compound; symmetry; functional; remark; net moment [μB/formula unit]
AlSb; Cmcm; PBE; -; 0.00
Na4FeRhO6; C2; r2SCAN+U; -; 3.0
BaBrF5Pb2; P4/nmm, tetragonal; r2SCAN; -; 0.00
Mn2Si2Tb; I4/mmm, tetragonal; PBEsol+SOC; not the ground state; 9.37
Ca3Ce3Sn2; Pmmm, orthorhombic; PBE; another spin order may be lower; 4.00
MoS8Ti2Zr; C2/m, monoclinic; HSE06; another spin order may be lower; 2.00
CoGaTe8V3; R3m, rhombohedral; vdW-DF-C09; "doubtful: the cell's symmetry or starting geometry may have kept it from a lower structure; another spin order may be lower"; 4.86
MgSiO3; Pmma; r2SCAN; -; 0.00
Au6TiZn; P4/mmm, tetragonal; vdW-DF-C09; -; 0.00
Ag2CrO4; Pnma; r2SCAN+rVV10; -; 0.00
HfNa2S3; C2/m, monoclinic; r2SCAN; -; 0.00
CsMnS2; C2/c, monoclinic; r2SCAN+rVV10; -; 0.00
CrTa4NbC6; P2/m; MS1; another spin order may be lower; 2.34
Co6GaIn3Rh2Ti4; R-3m, rhombohedral; r2SCAN; -; 0.00
Ca4O3; Pmmn, orthorhombic; r2SCAN; -; 0.00
AgCl2F6Os; Cmmm, orthorhombic; r2SCAN+rVV10; -; 3.0
AgTaCl6; R3; r2SCAN+rVV10; -; 0.00
FePRu; Amm2, orthorhombic; RPBE; another spin order may be lower; 2.33
FeZnGe; P4/nmm; r2SCAN+rVV10; -; 2.34
ZrBr; R-3m; r2SCAN+rVV10; -; 0.00
BaLa2Mn; R3m; optB88-vdW+SOC; another spin order may be lower; 1.29
Ba4OP2; I4/mmm, tetragonal; r2SCAN; -; 0.00
Al6Gd2PdSi4; R-3m, rhombohedral; r2SCAN; the magnetic order is undecided; 14.3
Co4GeRu4Si3; Pm, monoclinic; r2SCAN; another spin order may be lower; 5.22